Simulation summary

Within PBEsol+DMFT, Ta3FeRh2 (P4/mmm) is found to have a γel of 19.326 mJ/(mol K²).
CaY2PuN4 (P2/m) was studied in DFT-r2SCAN, where its E_above_hull equals 36 meV atom⁻¹, its cohesive energy (E_coh) equals 5.76 eV atom⁻¹, its density of states at the Fermi level equals 0.004 per eV per atom, its bare linear specific-heat coefficient γb equals 0.08 mJ/(mol K²), its ρ_calc equals 7.26 g/cc and its formation energy per atom including spin-orbit coupling equals -1.685 eV atom⁻¹.
Within PET-OMAD-S (machine-learned potential), zirconium germanate (ZrGeO₄) (I4₁/a) (pressure: 15 GPa) is found to have a lowest optical-branch frequency at the BZ center (negative for an imaginary mode) of 161.8 cm^-1, an orientation-averaged linear thermal expansion coefficient αL(300 K) of 2.911 ×10⁻⁶ K⁻¹, a Gruneisen gamma at 300 K of 0.833, a CP(T = 300 K) of 104.64 J/(mol K) and an entropy S at T = 298.15 K of 90.96 J/(mol K).
Within DFT-PBEsol, AlAu₂ (Fm3̄m) is found to have a lowest optical-branch frequency at the BZ center (negative for an imaginary mode) of 100.8 cm^-1, an orientation-averaged linear thermal expansion coefficient αL(300 K) of 14.60 ×10⁻⁶ K⁻¹, a Gruneisen gamma at 300 K of 2.465, a CP(T = 300 K) of 73.83 J/(mol K) and an entropy S at T = 298.15 K of 126.54 J/(mol K).
CuNi₆Cr (P4/mmm) was studied in DFT-r2SCAN, where its E_above_hull equals 31 meV atom⁻¹, its cohesive energy (E_coh) equals 4.38 eV atom⁻¹, its density of states at the Fermi level equals 0.90 per eV per atom, its bare linear specific-heat coefficient γb equals 16.96 mJ/(mol K²) and its ρ_calc equals 8.98 g/cc.
In₄AgTi₂ (I4/mmm) was studied in DFT-r2SCAN, where its E_above_hull equals 89 meV atom⁻¹, its cohesive energy (E_coh) equals 3.25 eV atom⁻¹, its density of states at the Fermi level equals 0.37 per eV per atom, its bare linear specific-heat coefficient γb equals 6.02 mJ/(mol K²) and its ρ_calc equals 7.22 g/cc.
Within r²SCAN+rVV10, Cd₂PbNaCl₈ (P2/m) is found to have an E_above_hull of 67 meV atom⁻¹, a cohesive energy (E_coh) of 2.84 eV atom⁻¹, a density of states at the Fermi level of 0.26 per eV per atom, a bare linear specific-heat coefficient γb of 7.4 mJ/(mol K²), a ρ_calc of 3.98 g/cc and a formation energy per atom including spin-orbit coupling of -1.365 eV atom⁻¹.
Within DFT-r2SCAN, Ga₆Zn₈Ag (R3̄) is found to have an E_above_hull of 134 meV atom⁻¹, a cohesive energy (E_coh) of 1.99 eV atom⁻¹, a density of states at the Fermi level of 0.30 per eV per atom, a bare linear specific-heat coefficient γb of 10.5 mJ/(mol K²) and a ρ_calc of 6.89 g/cc.
Within r²SCAN with the coupling to phonons, hexagonal close-packed rhenium is found to have a r2SCAN Sommerfeld coefficient of 3.00 mJ/(mol K²). As measured, it has a Sommerfeld coefficient of 2.35 mJ/(mol K²) (hcp).
Within DFT-r2SCAN, Zn₆Mg₆Y (Immm) is found to have an E_above_hull of 8 meV atom⁻¹, a cohesive energy (E_coh) of 1.97 eV atom⁻¹, a density of states at the Fermi level of 0.24 per eV per atom, a bare linear specific-heat coefficient γb of 7.3 mJ/(mol K²) and a ρ_calc of 4.40 g/cc.
Within PBEsol+DMFT, SnNi (P6₃/mmc) is found to have a γel of 2.942 mJ/(mol K²).
Ta2GeC (R3m) was studied in DFT-r2SCAN, where its E_above_hull equals 32 meV atom⁻¹, its cohesive energy (E_coh) equals 7.36 eV atom⁻¹, its density of states at the Fermi level equals 0.23 per eV per atom, its bare linear specific-heat coefficient γb equals 2.20 mJ/(mol K²), its ρ_calc equals 13.16 g/cc and its formation energy per atom including spin-orbit coupling equals -0.505 eV atom⁻¹.
Within r²SCAN+rVV10, CuS2F (C2221) is found to have an E_above_hull of 36 meV atom⁻¹, a cohesive energy (E_coh) of 3.53 eV atom⁻¹, a density of states at the Fermi level of 0.12 per eV per atom, a bare linear specific-heat coefficient γb of 1.12 mJ/(mol K²) and a ρ_calc of 3.87 g/cc.
Cu5Si2Se7 (C2) was studied in DFT-r2SCAN, where its E_above_hull equals 1 meV atom⁻¹, its cohesive energy (E_coh) equals 3.69 eV atom⁻¹, its density of states at the Fermi level equals 0.46 per eV per atom, its bare linear specific-heat coefficient γb equals 15.1 mJ/(mol K²) and its ρ_calc equals 5.34 g/cc.
Within DFT-r2SCAN, AgMg₂Ca₃ (Cmmm) is found to have an E_above_hull of 54 meV atom⁻¹, a cohesive energy (E_coh) of 2.22 eV atom⁻¹, a density of states at the Fermi level of 0.82 per eV per atom, a bare linear specific-heat coefficient γb of 11.64 mJ/(mol K²) and a ρ_calc of 2.64 g/cc.
Within r²SCAN, harmonic, at constant volume, SnPd₃H (Pm3̄m) (element: Pd) is found to have a Cv (r2SCAN, harmonic, T = 298 K) of 115.0 J/(mol K).
B2 cobalt aluminide (CoAl) was studied in DFT-r2SCAN, where its heat capacity per unit mass at 300 K equals 0.507 J g⁻¹ K⁻¹ and its electronic heat capacity equals 0.2 J/(mol K).
a-Si₀.₆₃B₀.₂₁Mg₀.₁₆O₁.₂₁₉N₀.₃₄₄ was studied in r²SCAN+rVV10 (remark: a learned potential made the glass), where its S_vib at T = 300 K equals 1.59 k_B per atom and its E_ZPE equals 107 meV atom⁻¹.
RhAsO₄ (Cmmm) was studied in DFT-r2SCAN, where its E_above_hull equals 36 meV atom⁻¹, its cohesive energy (E_coh) equals 4.36 eV atom⁻¹, its density of states at the Fermi level equals 0.08 per eV per atom, its bare linear specific-heat coefficient γb equals 1.08 mJ/(mol K²) and its ρ_calc equals 6.75 g/cc.
Within DFT-r2SCAN, SnPd₆Ba₂Sb (C2/m) is found to have an E_above_hull of 39 meV atom⁻¹, a cohesive energy (E_coh) of 4.11 eV atom⁻¹, a density of states at the Fermi level of 0.42 per eV per atom, a bare linear specific-heat coefficient γb of 9.9 mJ/(mol K²), a ρ_calc of 7.97 g/cc and a formation energy per atom including spin-orbit coupling of -0.660 eV atom⁻¹.
Within DFT-r2SCAN, ν-dysprosium borate (DyBO3) (P1̄) is found to have a vib. entropy (50 K) of 6.0 J/(mol K), a vib. entropy (100 K) of 22.0 J/(mol K), a vib. entropy (200 K) of 56.5 J/(mol K), a vib. entropy (298 K) of 85.5 J/(mol K), a vib. entropy (600 K) of 151.5 J/(mol K) and a vib. entropy (1000 K) of 209.0 J/(mol K).
CrLa₂O₆ (C2/c) was studied in DFT-r2SCAN, where its vib. entropy (50 K) equals 18.0 J/(mol K), its vib. entropy (100 K) equals 61.2 J/(mol K), its vib. entropy (200 K) equals 143.1 J/(mol K), its vib. entropy (298 K) equals 207.0 J/(mol K), its vib. entropy (600 K) equals 342.0 J/(mol K) and its vib. entropy (1000 K) equals 450.0 J/(mol K).
Al₂BiScO₆ (R3) was studied in PET-OMAD-S (machine-learned potential), where its orientation-averaged linear thermal expansion coefficient αL(300 K) equals 5.322 ×10⁻⁶ K⁻¹, its Gruneisen gamma at 300 K equals 0.873, its CP(T = 300 K) equals 187.9 J/(mol K) and its entropy S at T = 298.15 K equals 172.0 J/(mol K).
Y3Sn4 (Cmcm) was studied in DFT-r2SCAN, where its E_above_hull equals 13 meV atom⁻¹, its cohesive energy (E_coh) equals 4.38 eV atom⁻¹, its density of states at the Fermi level equals 0.32 per eV per atom, its bare linear specific-heat coefficient γb equals 5.32 mJ/(mol K²), its ρ_calc equals 6.41 g/cc and its formation energy per atom including spin-orbit coupling equals -0.750 eV atom⁻¹.
Within PBEsol+DMFT, the GaRhLa (100) surface (P4/nmm) (film thickness 10.7 Å) is found to have a γel of 6.261 mJ/(mol K²).
Within DFT-r2SCAN, V₄Hf₉S (P6₃/mmc) is found to have an E_above_hull of 24 meV atom⁻¹, a cohesive energy (E_coh) of 5.86 eV atom⁻¹, a density of states at the Fermi level of 0.99 per eV per atom, a bare linear specific-heat coefficient γb of 32.6 mJ/(mol K²), a ρ_calc of 11.51 g/cc and a formation energy per atom including spin-orbit coupling of -0.232 eV atom⁻¹.
silver (Ag) (Cmcm) was studied in a learned potential, harmonic, at constant volume, on a structure that the potential relaxed and DFT didn't, where its constant-volume heat capacity CV at 298 K (MLIP, harmonic approximation) equals 24.3 J/(mol K). As measured, Ag (Fm-3m) has a heat capacity of 25.2 J/(mol K) (298 K).
NiNb₃Si₃ (C2/m) was studied in ab initio molecular dynamics (r²SCAN, at a learned potential's melting point), where its latent heat of fusion (AIMD) equals 270.9 kJ/mol, its volume change on melting equals 6.3 %, its volume per atom of the crystalline phase at the predicted melting temperature (DFT-MD) equals 15.39 Å³/atom, its AIMD liquid density at the calculated melting point equals 6.11 g/cc, its mean self-diffusion coefficient D of the liquid at the calculated melting temperature from ab initio molecular dynamics equals 1.7 10⁻⁵ cm²/s and its electronic DOS at EF of the melt from ab initio molecular dynamics at the calculated melting temperature equals 0.65 per eV and atom.
Rh₂Zr₆N (C2/m) was studied in DFT-r2SCAN, where its E_above_hull equals 10 meV atom⁻¹, its cohesive energy (E_coh) equals 6.39 eV atom⁻¹, its density of states at the Fermi level equals 0.87 per eV per atom, its bare linear specific-heat coefficient γb equals 18.45 mJ/(mol K²) and its ρ_calc equals 7.52 g/cc.
Within DFT-r2SCAN, Ag₈Sr₃ (Immm) is found to have an E_above_hull of 45 meV atom⁻¹, a cohesive energy (E_coh) of 2.78 eV atom⁻¹, a density of states at the Fermi level of 0.36 per eV per atom, a bare linear specific-heat coefficient γb of 9.2 mJ/(mol K²) and a ρ_calc of 6.77 g/cc.
Within DFT-r2SCAN, MnZr₃Hf₃Sb₂ (P6̄2m) is found to have an E_above_hull of 84 meV atom⁻¹, a cohesive energy (E_coh) of 5.39 eV atom⁻¹, a density of states at the Fermi level of 0.50 per eV per atom, a bare linear specific-heat coefficient γb of 10.53 mJ/(mol K²), a ρ_calc of 9.59 g/cc and a formation energy per atom including spin-orbit coupling of -0.446 eV atom⁻¹.
Within DFT-r2SCAN, SnP (I4mm) is found to have an entropy S at T = 298.15 K of 68.40 J/(mol K).